Calculated properties

orthorhombic RuCaO₃ (Pnma, no. 62) by PBEsol+DMFT → Sommerfeld parameter γ 39.150 mJ/(mol K²); vs observed: Sommerfeld coefficient = 84 mJ/(mol K²) (fit between 3 and 10 K)
monoclinic GeTeS (P2₁/c, no. 14) by r²SCAN+D4, harmonic, at constant volume → r2SCAN harmonic phonon heat capacity at 298 K 69.0 J/(mol K)
orthorhombic Bi₂Ga₂La₅ (Cmce, no. 64) by r²SCAN+rVV10 → energy above hull (E_hull) 15 meV/atom, cohesive energy of the solid 4.48 eV/atom, density of states at the Fermi level 0.54 per eV per atom, Sommerfeld parameter γ from the bare DOS at EF 11.43 mJ/(mol K²), ρ 7.16 g/cm3, ΔHf (incl. SOC) -0.887 eV/atom
monoclinic Al₃Au₇Ca₂ (P2/m, no. 10) by r2SCAN → energy above hull (E_hull) 62 meV/atom, cohesive energy of the solid 3.83 eV/atom, density of states at the Fermi level 0.37 per eV per atom, Sommerfeld parameter γ from the bare DOS at EF 10.6 mJ/(mol K²), ρ 10.88 g/cm3, ΔHf (incl. SOC) -0.609 eV/atom